Calculations on tetragonal ZrNb₂W₃ [P4/mmm, No. 123] with PET-MAD-S 1.6 (machine-learned potential) yield a lowest optical phonon at the zone centre (negative if imaginary) of 69.51 cm⁻¹.
Calculations on monoclinic BaAsS₂ [P2₁/c, No. 14] with r2SCAN+rVV10 yield a field gradient Vzz (Ba) of 6.99 ×10²¹ V/m², a field gradient's asymmetry (Ba) of 0.68, a quadrupole coupling size (Ba) of 39.9 MHz, a highest NQR line (Ba) of 21.4 MHz, a field gradient Vzz (As) of -16.3 ×10²¹ V/m² and a field gradient's asymmetry (As) of 0.61.
Calculations on orthorhombic HgZn(AsO₄)(OH) [Pnma, No. 62] with DFT-r2SCAN yield a shear modulus of 35.0 GPa, a Young's modulus of 90.8 GPa, a Poisson ratio of 0.30, a density of 6.68 g/cm³, a hydrostatic bulk modulus of 67.4 GPa and a universal anisotropy index of 0.68.
Calculations on monoclinic Ba₃Au₂Bi₂ [C2/m, No. 12] with r2SCAN+rVV10 yield a colour CIELAB (L*) of 67, a colour CIELAB (a*) of -1, a colour CIELAB (b*) of -7 and a colour CIELAB (C*) of 7.
Calculations on monoclinic CsCoCrF₆ [C2/m, No. 12] with r2SCAN+U yield a hole mass (along b) of 22 m_e and a hole mass (at 14° from a) of 29 m_e.
With DFT-r2SCAN, we obtain for rhombohedral Ba₇Ti(BO₃)₆ [R3̄, No. 148] (300 K) a lattice thermal conductivity of 1.1 W/(m K), an isotopically pure lattice thermal conductivity of 1.1 W/(m K), a lattice thermal conductivity in 100 nm grains of 0.97 W/(m K), a lattice thermal diffusivity of 0.57 mm²/s, an isochoric heat capacity of 1.96 MJ/(m³ K) and a heat capacity weighted anharmonic linewidth percent of frequency of 3.5.
Calculations on monoclinic Lu(SeO₃)F [P2₁/m, No. 11] with DFT-r2SCAN yield a mean electron effective mass of 1.70 m_e.
With DFT-r2SCAN, we obtain for rhombohedral ZrCdNAs [R3̄m, No. 166] a density of states within about 0.2 eV of the Fermi level of 0.098 states/eV per atom.